First-principles data

LaAlB₂O₆ (R3̄), mobile holes (h⁺); r2SCAN with spin–orbit coupling; Seebeck coefficient at 600 K (doping 1e+18 per cm³): 852 μV/K; Seebeck coefficient at 600 K (doping 1e+19 per cm³): 654 μV/K; Seebeck coefficient at 600 K (doping 1e+20 per cm³): 456 μV/K; Seebeck coefficient at 600 K (doping 1e+21 per cm³): 257 μV/K
Ti₃La₂O₉ (P1̄), mobile holes (h⁺); HSE06 with spin–orbit coupling; Seebeck coefficient at 600 K (doping 1e+18 per cm³): 751 μV/K; Seebeck coefficient at 600 K (doping 1e+19 per cm³): 552 μV/K; Seebeck coefficient at 600 K (doping 1e+20 per cm³): 354 μV/K; Seebeck coefficient at 600 K (doping 1e+21 per cm³): 160 μV/K
perovskite ZrCaS₃ (Pnma), mobile holes (h⁺); HSE06 with spin–orbit coupling; Seebeck coefficient at 600 K (doping 1e+18 per cm³): 550 μV/K; Seebeck coefficient at 600 K (doping 1e+19 per cm³): 356 μV/K; Seebeck coefficient at 600 K (doping 1e+20 per cm³): 191 μV/K; Seebeck coefficient at 600 K (doping 1e+21 per cm³): 96 μV/K
Ba2Sc2O5 (Pbam), electrons; HSE06 with spin–orbit coupling; Seebeck coefficient at 600 K (doping 1e+18 per cm³): -618 μV/K; Seebeck coefficient at 600 K (doping 1e+19 per cm³): -421 μV/K; Seebeck coefficient at 600 K (doping 1e+20 per cm³): -233 μV/K; Seebeck coefficient at 600 K (doping 1e+21 per cm³): -82 μV/K
orthorhombic YF₃, mobile holes (h⁺); HSE06 with spin–orbit coupling (remark: The holes are so heavy that they may hop rather than move in bands, which the calculation assumes); Seebeck coefficient at 600 K (doping 1e+18 per cm³): 885 μV/K; Seebeck coefficient at 600 K (doping 1e+19 per cm³): 687 μV/K; Seebeck coefficient at 600 K (doping 1e+20 per cm³): 489 μV/K; Seebeck coefficient at 600 K (doping 1e+21 per cm³): 291 μV/K
CdO (Pm3̄m), mobile holes (h⁺); HSE06 with spin–orbit coupling; Seebeck coefficient at 600 K (doping 1e+18 per cm³): -9 μV/K; Seebeck coefficient at 600 K (doping 1e+19 per cm³): -5 μV/K; Seebeck coefficient at 600 K (doping 1e+20 per cm³): 34 μV/K; Seebeck coefficient at 600 K (doping 1e+21 per cm³): 146 μV/K
Ti₂ZnCaO₆ (C2/c), electron transport; HSE06 with spin–orbit coupling; Seebeck coefficient at 600 K (doping 1e+18 per cm³): -782 μV/K; Seebeck coefficient at 600 K (doping 1e+19 per cm³): -584 μV/K; Seebeck coefficient at 600 K (doping 1e+20 per cm³): -385 μV/K; Seebeck coefficient at 600 K (doping 1e+21 per cm³): -184 μV/K
AlV3O9 (C2/c), electrons; HSE06 with spin–orbit coupling (remark: The electrons are so heavy that they may hop rather than move in bands, which the calculation assumes); Seebeck coefficient at 600 K (doping 1e+18 per cm³): -751 μV/K; Seebeck coefficient at 600 K (doping 1e+19 per cm³): -552 μV/K; Seebeck coefficient at 600 K (doping 1e+20 per cm³): -354 μV/K; Seebeck coefficient at 600 K (doping 1e+21 per cm³): -159 μV/K
Zn₃BO₇P (Cm), electron transport; HSE06 with spin–orbit coupling; Seebeck coefficient at 600 K (doping 1e+18 per cm³): -480 μV/K; Seebeck coefficient at 600 K (doping 1e+19 per cm³): -285 μV/K; Seebeck coefficient at 600 K (doping 1e+20 per cm³): -114 μV/K
smirnite (Bi₂O₅Te), mobile holes (h⁺); r2SCAN with spin–orbit coupling; Seebeck coefficient at 600 K (doping 1e+18 per cm³): 652 μV/K; Seebeck coefficient at 600 K (doping 1e+19 per cm³): 454 μV/K; Seebeck coefficient at 600 K (doping 1e+20 per cm³): 258 μV/K; Seebeck coefficient at 600 K (doping 1e+21 per cm³): 78 μV/K
Ta₂SrLi₂O₇ (I4/mmm), mobile holes (h⁺); r2SCAN with spin–orbit coupling; Seebeck coefficient at 600 K (doping 1e+18 per cm³): 788 μV/K; Seebeck coefficient at 600 K (doping 1e+19 per cm³): 590 μV/K; Seebeck coefficient at 600 K (doping 1e+20 per cm³): 394 μV/K; Seebeck coefficient at 600 K (doping 1e+21 per cm³): 212 μV/K
Sr6SeS5 (C2/m), holes; r2SCAN with spin–orbit coupling; Seebeck coefficient at 600 K (doping 1e+18 per cm³): 645 μV/K; Seebeck coefficient at 600 K (doping 1e+19 per cm³): 448 μV/K; Seebeck coefficient at 600 K (doping 1e+20 per cm³): 258 μV/K; Seebeck coefficient at 600 K (doping 1e+21 per cm³): 113 μV/K